C<sub>10</sub>H<sub>8</sub>F<sub>2</sub>O<sub>2</sub> in P-1; r2SCAN+rVV10; B/G: 2.12; longitudinal wave velocity: 3.76 km s⁻¹; transverse acoustic velocity: 2.02 km s⁻¹; mean acoustic wave velocity: 2.26 km s⁻¹; θ<sub>D</sub>: 327 K; minimum lattice thermal conductivity: 1.0 W/m·K
CuP<sub>2</sub> (copper diphosphide) in P2<sub>1</sub>/c; r2SCAN; copper 3d occupation number per atom: 9.7; occupied Cu 3d band center relative to the valence band maximum: -2.95 eV; phosphorus 3p occupation number per atom: 3.6; occupied P 3p band center relative to the valence band maximum: -4.80 eV
WTi<sub>2</sub> in I4/mmm, ε<sub>biax</sub> = +3% in the (001) plane, all other strains zero; PBEsol (remark: without LO-TO splitting); highest phonon wavenumber at q = 0 (without LO–TO splitting): 264 cm^-1
CuMgV₂O₇ in P2/c; r2SCAN+U; hull distance: 10 meV per atom; ρ: 3.68 g/cm^3
cubic Rb<sub>2</sub>S(110)/orthorhombic Rb<sub>2</sub>S<sub>3</sub>(100); r2SCAN+rVV10; work of separation: 0.255 J/m2; minimum interfacial distance: 3.27 Å; dipole-induced potential shift at the interface: -1.05 eV
Sn<sub>4</sub>AuPd in P2<sub>1</sub>/c; r2SCAN; ε<sub>2</sub>^inter(3 eV): 13; ε<sub>2</sub>^inter(5 eV): 5.1
La<sub>2</sub>MgSiO<sub>6</sub> in R-3; r2SCAN; K<sub>0</sub>: 183 GPa
Sn<sub>4</sub>RhLi in I4/mcm; r2SCAN (remark: metallic, and in good metals electrons carry most of the heat); B/G: 1.47; longitudinal wave velocity: 4.19 km s⁻¹; transverse acoustic velocity: 2.50 km s⁻¹; mean acoustic wave velocity: 2.77 km s⁻¹; θ<sub>D</sub>: 299 K; minimum lattice thermal conductivity: 0.67 W/m·K
Rh<sub>2</sub>BaO<sub>6</sub> in P-31m; HSE06; high-frequency dielectric constant: 9.78; refractive index n: 3.13; birefringence magnitude: 1.615; optical reflectivity at photon energies below E<sub>g</sub>: 0.266; optical polarizability: 23.6 Å³ per formula unit
MnCm<sub>6</sub>Si<sub>2</sub>S<sub>14</sub> in P3; r2SCAN; unsigned on-site spin magnetic moment (Mn, w/ SOC): 4.25 Bohr magnetons; Cm spin moment magnitude (with SOC): 6.54 Bohr magnetons
Cd<sub>2</sub>P<sub>3</sub>I in C2/c; r2SCAN; effective electron mass at 10° to the a* axis: 0.24 mₑ; electron effective mass along b: 0.36 mₑ; m<sub>e</sub>* (10° from [001]): 0.37 mₑ
W<sub>2</sub>VYO<sub>8</sub> in P2/c; r2SCAN+U; hull distance: 64 meV per atom; ρ: 7.40 g/cm^3
Co<sub>3</sub>Mg<sub>2</sub>Si(01-15) in R-3m; r2SCAN; work function: 4.1 eV
GaPdAc in P-6m2; r2SCAN; atomic volume: 25 Å3/atom
IrAgS<sub>2</sub> in P2<sub>1</sub>/m, 300 K; r2SCAN; size of cubic forces relative to harmonic forces in per cent for classical thermal motion: 14; percent 4-phonon contribution to τ⁻¹ of heat-carrying phonons: 23; wave-like tunneling share of κ<sub>L</sub> in percent: 1
PdYSb in P6<sub>3</sub>mc; r2SCAN; EFG V<sub>zz</sub> (Y): 1.60 ×10²¹ V/m²; EFG asymmetry parameter η at the Y site: 0.00; EFG V<sub>zz</sub> (Pd): -0.64 ×10²¹ V/m²; EFG asymmetry parameter η at the Pd site: 0.00; magnitude of C<sub>Q</sub>(Pd): 10.2 MHz; highest ν<sub>NQR</sub>(Pd): 3.06 MHz
VCuF<sub>6</sub> in P-1; GW (G₀W₀@r2SCAN); magnitude of the valence-band-edge exchange splitting: 1.48 eV; magnitude of the conduction-band-edge exchange splitting: 1.00 eV; renormalisation factor Z at the valence-band maximum: 0.60; spectral weight of the quasiparticle peak at the CBM: 0.57
ordered Cs<sub>0.25</sub>Na<sub>0.75</sub>SrCl<sub>3</sub> in Im-3; r2SCAN+rVV10; hull distance: 74 meV per atom; atomisation energy per atom: 3.96 eV per atom; ρ: 2.68 g/cm^3
Ca2Pt2InSn3 in Cm; r2SCAN; lightness (L*): 78; CIE 1976 a* coordinate: -1; b*: -1; C*<sub>ab</sub>: 1
CrAl3 in Pm-3m; r2SCAN; unscreened free-electron (Drude) plasma energy: 5.50 eV; lowest bulk plasmon energy: 17.03 eV; solar absorptivity of the opaque material: 39 %; luminous transmittance of a 10 nm thick film: 15 %; avg. Im ε<sub>inter</sub> for λ from 800 to 2500 nm: 30
ZnSrBaGe in F-43m; r2SCAN; Fermi-level DOS projected onto Ba 5d orbitals (per eV per Ba atom): 0.049; Fermi-level DOS projected onto Sr 4d orbitals (per eV per Sr atom): 0.037; Fermi-level DOS projected onto Zn 3d orbitals (per eV per Zn atom): 0.00; Fermi-level DOS projected onto Ge 4s orbitals (per eV per Ge atom): 0.014; Fermi-level DOS projected onto Ge 4p orbitals (per eV per Ge atom): 0.079
Sr2RhRuO6 in R-3; HSE06; calculated band gap: 1.3 eV
ScSbO4 in P21/c; WC; directional harmonic mean hole mass ⟨1/m<sub>h</sub>*⟩⁻¹: 1.907 mₑ
chalcopyrite InGaP2 in I-42d; r2SCAN with spin–orbit coupling; S (undoped, τ ∝ 1/DOS, 900 K): -861 μV/K